## NiRh2F12 (No. 2)
r²SCAN+U+rVV10 results
shear modulus: 19.7 GPa
modulus of elasticity in tension: 48.8 GPa
transverse contraction ratio: 0.24
ρ: 4.51 g cm⁻³
K: 30.0 GPa
AU: 0.39

## Fe2Pt3Zn (No. 123)
DFT-r2SCAN results
real dielectric function ε1(633 nm): -0.93
ε″(633 nm): 26

## Ti17MnO3 (R3m), double counting: fixed, bands: r2scan, kelvin: 600
r²SCAN+DMFT at 600 K with a fixed double counting results
share of the density of states projected onto magnetic ions at the poorer gap edge in dynamical mean-field theory (0 if there is no gap or a wide band sets it): 0.00 %

## WMn5 (F-43m)
DFT-r2SCAN results
real dielectric function ε1(633 nm): -0.54
ε″(633 nm): 37

## Zr3Rh2Ir (Cmmm)
DFT-r2SCAN results
⟨V_Bader⟩(Zr): 13.2 Å³
⟨V_Bader⟩(Rh): 21.4 Å³
⟨V_Bader⟩(Ir): 23.9 Å³

## NiPtZn (Amm2)
DFT-r2SCAN results
N(EF) with SOC: 0.53 per eV per atom
spin-orbit-corrected cohesive energy E_coh: 4.04 eV per atom

## Ti3Co2Pt (No. 123)
DFT-r2SCAN results
volume per atom: 14.2 Å³ per atom

## Rh3AgZn4 (P4/mmm)
DFT-r2SCAN results
shear modulus: 73.3 GPa
modulus of elasticity in tension: 192 GPa
transverse contraction ratio: 0.31
ρ: 10.3 g cm⁻³
K: 172 GPa
AU: 0.67

## C14H16N2S4 (No. 15)
r²SCAN+rVV10 results
bulk modulus B: 12 GPa

## Cu2ZrTeSe2 (No. 12)
DFT-r2SCAN results
effective hole mass parallel to b: 0.21 m_0
hole effective mass at 11° from [10−1]: 1.0 m_0
mh at 30° to the (001) plane normal: 1.3 m_0

## SrRu2O6(10-10) surface (No. 162), terminated by 2 O over Ru, from the bulk band edges
DFT-r2SCAN results
valence band maximum below the vacuum level: 6.77 eV

## Nb2Fe (No. 139)
DFT-r2SCAN results
shear modulus: 54 GPa
modulus of elasticity in tension: 147 GPa